Simulation summary

r2SCAN predicts that NiPd12Al3 (space group No. 123) has a distance to the convex hull of 60 meV atom⁻¹, an E_coh per atom of 4.48 eV/atom, a D(EF) of 0.72 per eV per atom, a bare Sommerfeld coefficient of 27.2 mJ/(mol K²) and a calculated density of 10.23 g/cc.
r2SCAN predicts that CuZn2MnS4 (space group No. 121) has a Cv(50 K) of 50.4 J/(mol K), a Cv(100 K) of 105.6 J/(mol K), a Cv(200 K) of 162.4 J/(mol K), a Cv(298 K) of 180.8 J/(mol K), a Cv(600 K) of 194.4 J/(mol K) and a Cv(1000 K) of 197.6 J/(mol K).
r²SCAN+rVV10 predicts that NaB3H8 (space group No. 31) has a Cv(50 K) of 24 J/(mol K), a Cv(100 K) of 53 J/(mol K), a Cv(200 K) of 86 J/(mol K), a Cv(298 K) of 115 J/(mol K), a Cv(600 K) of 186 J/(mol K) and a Cv(1000 K) of 235 J/(mol K).
PBEsol+DMFT predicts that Ca2ZnRu2 (space group No. 12) has a Sommerfeld coefficient of 5.740 mJ/(mol K²).
r2SCAN gives YIrB4 (space group No. 55) a distance to the convex hull of 53 meV atom⁻¹, an E_coh per atom of 6.65 eV/atom, a D(EF) of 0.18 per eV per atom, a bare Sommerfeld coefficient of 2.58 mJ/(mol K²), a calculated density of 8.75 g/cc and a SOC-corrected formation energy of -0.648 eV/atom.
Measurements on Rh (Fm-3m) find a Sommerfeld coefficient of 4.7 mJ/(mol K²) (fcc). PBEsol+DMFT predicts that face-centered cubic Rh has a Sommerfeld coefficient of 3.694 mJ/(mol K²).
r2SCAN gives Pd2PtAs (space group No. 63) a distance to the convex hull of 65 meV atom⁻¹, an E_coh per atom of 4.45 eV/atom, a D(EF) of 0.37 per eV per atom, a bare Sommerfeld coefficient of 3.48 mJ/(mol K²), a calculated density of 12.88 g/cc and a SOC-corrected formation energy of -0.238 eV/atom.
r2SCAN predicts that Cu3Sn co-doped with Co (3 of 30 Cu sites) and Zn (5 of 10 Sn sites) has a volume change on formation from the elements of -6.44 %, a ΔHf of -0.00174 eV/atom and a formation energy relative to competing phases of 0.038 eV/atom.